Simulation summary

[r2SCAN] pyrite-type stannic oxide (space group Pa-3, No. 205): Sn root mean square displacement (1D RMSD) at 298 K = 0.055 Å, O root mean square displacement (1D RMSD) at 298 K = 0.070 Å
[r2SCAN] europium(II) molybdate (EuMoO4) (space group I41/a, No. 88): Eu root mean square displacement (1D RMSD) at 298 K = 0.080 Å, Mo root mean square displacement (1D RMSD) at 298 K = 0.076 Å, O root mean square displacement (1D RMSD) at 298 K = 0.100 Å
[r2SCAN] K2Te2O5 (space group P21/c): K root mean square displacement (1D RMSD) at 298 K = 0.133 Å, Te root mean square displacement (1D RMSD) at 298 K = 0.103 Å, O root mean square displacement (1D RMSD) at 298 K = 0.129 Å
[r²SCAN+U] vanadium(III) oxyfluoride (VOF) (space group P21, No. 4): V root mean square displacement (1D RMSD) at 298 K = 0.063 Å, O root mean square displacement (1D RMSD) at 298 K = 0.077 Å, F root mean square displacement (1D RMSD) at 298 K = 0.088 Å
[r2SCAN] InP4N7 (space group Pmn21, No. 31): In root mean square displacement (1D RMSD) at 298 K = 0.127 Å, P root mean square displacement (1D RMSD) at 298 K = 0.054 Å, N root mean square displacement (1D RMSD) at 298 K = 0.072 Å
[r²SCAN+U] Mn2Sr2BaSi4O14 (space group C2, No. 5): Ba root mean square displacement (1D RMSD) at 298 K = 0.085 Å, Sr root mean square displacement (1D RMSD) at 298 K = 0.080 Å, Mn root mean square displacement (1D RMSD) at 298 K = 0.071 Å, Si root mean square displacement (1D RMSD) at 298 K = 0.069 Å, O root mean square displacement (1D RMSD) at 298 K = 0.088 Å
[r²SCAN+U] BaFe2O4 (space group Cmc21): Ba root mean square displacement (1D RMSD) at 298 K = 0.096 Å, Fe root mean square displacement (1D RMSD) at 298 K = 0.083 Å, O root mean square displacement (1D RMSD) at 298 K = 0.110 Å
[r2SCAN] Mg-Hf-Ir-Al compound MgHfIrAl (space group F-43m, No. 216): Mg root mean square displacement (1D RMSD) at 298 K = 0.086 Å, Hf root mean square displacement (1D RMSD) at 298 K = 0.062 Å, Ir root mean square displacement (1D RMSD) at 298 K = 0.065 Å, Al root mean square displacement (1D RMSD) at 298 K = 0.076 Å
[r2SCAN] molybdenum selenide Mo9Se11 (space group P63/m, No. 176): Mo root mean square displacement (1D RMSD) at 298 K = 0.089 Å, Se root mean square displacement (1D RMSD) at 298 K = 0.103 Å
[r2SCAN] calcium gallium rhodium oxide Ca2GaRhO5 (space group Cmc21, No. 36): Ca root mean square displacement (1D RMSD) at 298 K = 0.081 Å, Ga root mean square displacement (1D RMSD) at 298 K = 0.070 Å, Rh root mean square displacement (1D RMSD) at 298 K = 0.057 Å, O root mean square displacement (1D RMSD) at 298 K = 0.078 Å
[r2SCAN] calcium magnesium platinum oxide Ca2MgPtO6 (space group P21/c, No. 14): Ca root mean square displacement (1D RMSD) at 298 K = 0.086 Å, Mg root mean square displacement (1D RMSD) at 298 K = 0.071 Å, Pt root mean square displacement (1D RMSD) at 298 K = 0.055 Å, O root mean square displacement (1D RMSD) at 298 K = 0.083 Å
[r²SCAN+U] kukharenkoite-(Ce) (Ba2CeC3O9F): Ba root mean square displacement (1D RMSD) at 298 K = 0.090 Å, Ce root mean square displacement (1D RMSD) at 298 K = 0.078 Å, C root mean square displacement (1D RMSD) at 298 K = 0.087 Å, O root mean square displacement (1D RMSD) at 298 K = 0.110 Å, F root mean square displacement (1D RMSD) at 298 K = 0.115 Å
[r2SCAN] L12 Pd3La (space group Pm-3m, No. 221): La root mean square displacement (1D RMSD) at 298 K = 0.081 Å, Pd root mean square displacement (1D RMSD) at 298 K = 0.093 Å
[r²SCAN+rVV10] NbS2Cl2 (space group C2/m, No. 12): Nb root mean square displacement (1D RMSD) at 298 K = 0.087 Å, S root mean square displacement (1D RMSD) at 298 K = 0.111 Å, Cl root mean square displacement (1D RMSD) at 298 K = 0.108 Å
[r2SCAN] FeGa2Se4 (space group P-42m): Fe root mean square displacement (1D RMSD) at 298 K = 0.107 Å, Ga root mean square displacement (1D RMSD) at 298 K = 0.103 Å, Se root mean square displacement (1D RMSD) at 298 K = 0.103 Å
[r2SCAN] half-Heusler CoTiAs (space group F-43m, No. 216): Ti root mean square displacement (1D RMSD) at 298 K = 0.060 Å, Co root mean square displacement (1D RMSD) at 298 K = 0.059 Å, As root mean square displacement (1D RMSD) at 298 K = 0.059 Å